Calculated properties

r2SCAN predicts that ScZr2Pd2 (P4/mbm, no. 127) has a main component Vzz of the EFG tensor at Sc of 2.83 ×10²¹ V/m², an asymmetry parameter η of the Sc EFG tensor of 0.00, a Sc NQCC (absolute value) of 15.1 MHz, a highest ν_NQR(Sc) of 3.23 MHz, a main component Vzz of the EFG tensor at Zr of 3.40 ×10²¹ V/m² and an asymmetry parameter η of the Zr EFG tensor of 0.41. r²SCAN+U gives SrAg2MnV2O8 (C2/c, no. 15) a main component Vzz of the EFG tensor at Mn of 2.78 ×10²¹ V/m², an asymmetry parameter η of the Mn EFG tensor of 0.64, a Mn NQCC (absolute value) of 22.2 MHz, a highest ν_NQR(Mn) of 6.22 MHz, a main component Vzz of the EFG tensor at V of 1.60 ×10²¹ V/m² and an asymmetry parameter η of the V EFG tensor of 0.57.